Cu₄HfTe₄ [No. 121] was studied in r2SCAN+rVV10 and r2SCAN, where its highest thickness-shear piezoelectric coupling K² equals 0.0 %, its maximum effective transverse piezoelectric coefficient e_31,f equals 0.03 C/m² and its highest figure of merit for piezoelectric energy harvesting equals 0.01 GPa. C₂₆H₃₁N₃O₆ [No. 1] was studied in DFT-HSE06, where its theoretical lowest direct bandgap equals 3.97 eV and its theoretical fundamental gap including spin–orbit effects equals 3.92 eV. The point defect Ga_Sc in ordered Sc₀.₂₅Ga₀.₇₅N [No. 8] (growth conditions most conducive to defect formation) was studied in r2SCAN with HSE06 band edges (remark: Its formation energy is below zero at every Fermi level, so either the crystal takes up this defect in bulk, or a competing phase that would limit it isn't listed), where its formation energy in the +2 charge state with the Fermi level at the valence band maximum equals -0.32 eV, its formation energy in the +1 charge state with the Fermi level at the valence band maximum equals -1.26 eV and its formation energy in the 0 charge state with the Fermi level at the valence band maximum equals -1.12 eV. Within DFT-r2SCAN, the XPS Cu 2p signal of delafossite CuGaO₂ [No. 166] (reference: copper, in space group 225) is found to have an E_B referred to the valence-band maximum (VBM) of 932.30 eV, a XPS chemical shift of -0.40 eV, an initial-state BE shift of -1.39 eV and a final-state screening contribution to the chemical shift of 0.99 eV. Within DFT-r2SCAN, Ti₂V₂Ni [No. 139] is found to have a Ti 3d PDOS per atom integrated over occupied states of 3.0, an E_F-referenced center of mass of the occupied Ti 3d partial DOS of -1.78 eV, a V 3d PDOS per atom integrated over occupied states of 4.0, an E_F-referenced center of mass of the occupied V 3d partial DOS of -1.44 eV, a Ni 3d PDOS per atom integrated over occupied states of 8.8 and an E_F-referenced center of mass of the occupied Ni 3d partial DOS of -2.53 eV. Within DFT-r2SCAN, Al₂CS [No. 115] (remark: signs depend on the cell's orientation) is found to have a piezoelectric polarisation per unit strain, e15 of -0.06 C/m² and a piezoelectric polarisation per unit strain, e31 of 0.15 C/m². Within DFT-r2SCAN, the (310) surface plane of cation-ordered rock-salt Li₃NbO₄ (terminated by LiO (out of Li₃NbO₄), with half a layer of Li₄O₄, Li₂NbO₃ (out of Li₃NbO₄) and Li₂NbO₃ beneath, from the bulk band edges) is found to have a surface ionization energy of 6.56 eV. Within r2SCAN+U, CaTi₃O(PO₄)₃ [No. 11] is found to have a shear modulus μ of 36.5 GPa, an E-modulus of 96.4 GPa, a Poisson ratio (ν) of 0.32, a ρ of 3.24 g/cm³, a K of 81.4 GPa and a universal anisotropy factor A_U of 1.9. Within r2SCAN with HSE06 band edges, the point defect Cl_S in IrPS [No. 198] (remark: further charges may be stable) is found to have a ZPL for capture of a valence-band hole (initial charge state 0) of 2.16 eV, a relaxation energy for hole capture in charge state 0 of 0.27 eV, a ⟨ħω⟩ (h⁺ capture, initial q = 0) of 35 meV, a S (Huang–Rhys, lower bound) for h⁺ capture at q = 0 of 7.6, a classical barrier for nonradiative hole capture in charge state 0 of 3.39 eV and a peak photon energy emitted if hole capture by the 0 charge state is radiative of 1.90 eV. Within r2SCAN+U, at the ground state's structure, SrLu2O4 [Pnma] (site: Sr) is found to have an estimated depth of the Ce³⁺ 5d level below the conduction band edge of 0.82 eV. The point defect V_Ir⁰ in U₃Ir₃Sb₄ [No. 220] (Ir-rich) was studied in DFT-r2SCAN (remark: Another defect let the crystal relax to a form that is 4 meV per atom lower, so the crystal may be unstable, though in a metal so small a gain may come from the sampling of k-points), where its formation energy before relaxation equals 1.05 eV. Within DFT-HSE06, a (010)-oriented film of AuAg₄Sn (thickness ≈ 9 Å, indices referred to the ordered cell, In substituted for the outermost Sn) is found to have a mean density of states in a window of roughly ±0.2 eV centred on E_F of 0.309 states/eV per atom. Within PET-MAD-S 1.6+D3(BJ) (machine-learned potential), Cs2NaBiBr6 [Fm-3m] is found to have an incompressibility of 18 GPa. The (001) surface plane of Ti₃B₃N [No. 63] (6.0 Å thick layer) was studied in HISS, where its work function equals 3.91 eV. KAg2VCl6 [R3] was studied in DFT-HSE06, where its max. abs. magnetic moment per V atom (within atomic spheres) equals 1.76 μ_B. Within r2SCAN shifted to the HSE06 gap, IrIn₂Ga [No. 141] is found to have a long-wavelength limit of the optical refractive index n_∞ of 3.49, a high-frequency dielectric constant ε_∞ of 12.2, a refractive index at 589 nm of 3.45, a long-wavelength refractive-index anisotropy of 0.369, a refractive-index anisotropy at 589 nm of 0.315 and a direct absorption onset at α = 1 μm⁻¹ of 1.37 eV.